Q: What does r²SCAN+U give for YCrO4 [P21/c]?
A: The site moments (Cr) is 0.78 μB.

Q: What does DFT (r2SCAN) give for InNiY [Pnma]?
A: The interband ε2 (0.5 eV) is 58, the interband ε2 (0.75 eV) is 51, the interband ε2 (1 eV) is 37, the interband ε2 (1.25 eV) is 29, the interband ε2 (1.5 eV) is 20 and the interband ε2 (2 eV) is 20.

Task: estimate the vdW-DF-cx result for Hf2CrMn2Fe [C2/m] (remark: doubtful).
Answer: calculated band gap 0.00 eV

Task: estimate the r²SCAN+rVV10 result for C5H3N2S2 [P21].
Answer: elastic constant (C11) 24.9 GPa, elastic constant (C12) 3.0 GPa, elastic constant (C13) 5.2 GPa, elastic constant (C22) 43.3 GPa, elastic constant (C23) 9.5 GPa and elastic constant (C33) 33.1 GPa

Task: estimate the DFT (r2SCAN) result for Ir3La2PdSn4 [P-4m2].
Answer: permittivity at 633 nm (ε1) -1.3 and permittivity at 633 nm (ε2) 12

Task: estimate the DFT (r2SCAN) result for As4Ga6PSb [P3m1].
Answer: lattice constant a 4.023 Å, lattice constant c 19.95 Å, density 5.173 g/cm³ and mean distance to the nearest neighbour 2.452 Å

Q: What does DFT (r2SCAN) give for WSi5C6 [C222]?
A: The lowest optical phonon at the zone centre (negative if imaginary) is 156.9 cm⁻¹.

Task: estimate the DFT (r2SCAN) result for Ca4In2N [I41/amd].
Answer: field gradient Vzz (In) -5.16 ×10²¹ V/m², field gradient's asymmetry (In) 0.21, quadrupole coupling size (In) 96.4 MHz, highest NQR line (In) 16.0 MHz, field gradient Vzz (N) -0.90 ×10²¹ V/m² and field gradient's asymmetry (N) 0.00

Q: What does DFT (r2SCAN) give for N2SeZr2 [P63/mmc] (T = 600 K)?
A: The frequency below which heat is carried in 100 nm grains (50%) is 117 cm-1 and the frequency below which heat is carried in 100 nm grains (90%) is 222 cm-1.

Q: What does r²SCAN with the coupling to phonons give for LaMg4Pd [Cmcm] (spin-orbit: if heavy)?
A: The Sommerfeld coefficient γ in r2SCAN, with any correction for spin-orbit coupling is 14.57 mJ/(mol K²).

Q: What does DFT (r2SCAN) give for Cu3NbS3Se [R3m] (T = 600 K)?
A: The frequency below which heat is carried (50%) is 39 cm-1 and the frequency below which heat is carried (90%) is 64 cm-1.

Q: What does r²SCAN+rVV10 with HSE06 band edges give for I-4 Cu2ZnSnS4(100) on Cmc21 Bi2GeO5(100)?
A: The valence offset (film less substrate) is 2.35 eV and the conduction offset (film less substrate) is 0.144 eV.

Task: estimate the r²SCAN+U result for SrBiMnFeO6 [R3].
Answer: gap slope with pressure 29.6 meV/GPa, calculated gap slope with log volume -4.57 eV, calculated least direct gap slope with log volume -4.82 eV, log moment slope with log volume 0.12 and hydrostatic bulk modulus 154 GPa

Q: What does r²SCAN+rVV10 give for Pnma TiSi(001)/P42/mnm TiO2(110)?
A: The shortest distance across is 1.87 Å and the interface dipole is -1.12 eV.

Task: estimate the DFT (r2SCAN) result for CaO12Sr3Ti4 [C2].
Answer: field gradient Vzz (Ca) 0.82 ×10²¹ V/m², field gradient's asymmetry (Ca) 0.55, quadrupole coupling size (Ca) 0.813 MHz and highest NQR line (Ca) 0.169 MHz

Task: estimate the DFT (r2SCAN) result for Ni9Ti2Zr [R-3m].
Answer: percent change of axes for 1 percent of volume (a) 0.34 and percent change of axes for 1 percent of volume (c) 0.31

Q: What does DFT (r2SCAN) give for CaLi2NiO3 [R3m] (remark: the magnetic order is undecided)?
A: The net moment is 0.29 μB/atom.

Q: What does r²SCAN+rVV10 give for Pd(111) on WC-ended W2C(110) (ζ-Fe2N structure)?
A: The work of separation is 4.19 J/m², the work of adhesion (at most twice the metal's surface energy) is 3.78 J/m², the contact angle is 0 degrees and the spacing is 1.62 Å.

Q: What does DFT (r2SCAN) give for a (3 3 1)-oriented surface of zinc-blende ruthenium monocarbide (remark: may be polar)?
A: The surface energy is 2.41 J/m2.

Q: What does DFT (r2SCAN) give for Pd6Au3Al [P21/m]?
A: The mean Bader charge (Pd) is -0.27 e, the mean Bader charge (Au) is -0.12 e and the mean Bader charge (Al) is 1.97 e.

Task: estimate the DD-r²SCANH with spin-orbit coupling result for F2Se3SnSr2 [Pnma].
Answer: excess of the least direct gap over the band gap by DD-r2SCANH 0.00 eV

Task: estimate the r²SCAN+rVV10 result for AsBr6CsSr [P312].
Answer: nearest neighbours (As–Br) 2.66 Å, nearest neighbours (Sr–Br) 3.03 Å and nearest neighbours (Cs–Br) 3.55 Å

Q: What does hybrid DFT (HSE06) give for Ag2AsPN4 [I-4]?
A: The mean electron mass is 0.32 m_e.

Q: What does DFT (r2SCAN) give for Cr4PtRh3 [Pmma]?
A: The volume is 13.8 Å³/atom.